DFT results

| Formula | Space group | Functional | Result |
|---|---|---|---|
| cubic NiN | F-43m | PET-OMat-S (machine-learned potential) | cell volume V (8 atoms) 80.44 Å³ |
| fluorite-type AuGa2 | - | revTPSS | cell volume 224.5 Å³; number of formula units Z 4; volume per atom 18.71 Å³ |
| monoclinic MgSb2O6 | C2/m | rMS-RPBEl | unit cell volume 232.9 Å³; number of atoms in the cell 18 |
| Ag2ZnGeS4 | Pc | HSE | unit-cell volume 349.9 Å³; number of formula units Z 2 |
| hexagonal Zr2VMn3 | P63/mmc | r²SCAN | cell volume (12 atoms) 198.7 Å³ |
| tetragonal Zr2VZn | P4/mmm | MACE-MPA-0 (machine-learned potential) | unit cell volume (Z = 1) 74.12 Å³ |
| monoclinic TlIn4Cl2Br3 | C2/m | PET-MAD-S 1.6 (machine-learned potential) | volume of the unit cell 692.0 Å³; number of formula units Z 2 |
| Ca2ZnO3 | C2/m | HSE | unit cell volume 296.4 Å³; number of formula units Z 4; volume per atom 12.35 Å³ |
| tetragonal InAl2P2As | I-4m2 | GGA-PBEsol | unit-cell volume 273.7 Å³; number of atoms in the cell 12 |
| trigonal MgBi2O6 | P-31m | vdW-DF2 | cell volume (Z = 1) 125.9 Å³ |
| trigonal GaAl2N3 | P3m1 | GGA-PBE | cell volume (6 atoms) 66.12 Å³; volume per atom 11.02 Å³ |
| WTiRh6 | P-6m2 | GGA-PBEsol | unit cell volume 110.2 Å³; number of formula units Z 1; volume per atom 13.78 Å³ |
| Heusler NbCo2Al | Fm-3m | LDA | unit cell volume (Z = 4) 198.6 Å³; volume per atom 12.41 Å³ |
| tetragonal scheelite KO4I | - | GGA-PBE | unit cell volume 446.1 Å³; number of formula units Z 4 |
| orthorhombic NaLi2Sb | Amm2 | SevenNet-0 (machine-learned potential) | conventional cell volume 239.2 Å³; number of formula units Z 2; volume per atom 29.89 Å³ |
| Pb3Bi2Po2S4 | R-3m | r2SCAN+rVV10 | conventional cell volume (hexagonal axes) 965.2 Å³; number of atoms in the cell 33 |